First-principles data

Calculations on a Li-for-Be substitution (Li_Be) in BeS in R3m with the study of a defect (r2SCAN, against HSE06's band edges, with one trapped carrier's self-interaction removed) yield a defect's formation energy in mid-gap, under the growth that favours it of -0.16 eV.
With the study of a defect (r2SCAN, against HSE06's band edges, with one trapped carrier's self-interaction removed), we obtain for a Ga-for-Ge substitution (Ga_Ge) in rutile GeO₂ a defect's formation energy in mid-gap, under the growth that favours it of 0.69 eV.
Calculations on a Fe interstitial defect (Feᵢ) in gamma-Y₂Si₂O₇ with the study of a defect (r2SCAN, against HSE06's band edges) yield a defect's formation energy in mid-gap, under the growth that favours it of 2.69 eV and an interstitial's formation energy in mid-gap, from its element of 2.69 eV.
With the study of a defect (r2SCAN, against HSE06's band edges), we obtain for an Au interstitial defect (Auᵢ) in perovskite CaTiO₃ in Pnma a defect's formation energy in mid-gap, under the growth that favours it of 4.82 eV.